1. amorphous 63SiO<sub>2</sub>-26.5SrO-10.5Al<sub>2</sub>O<sub>3</sub> (mol%): r²SCAN+rVV10 (remark: a learned potential made the glass) density ρ 2.97 g/cc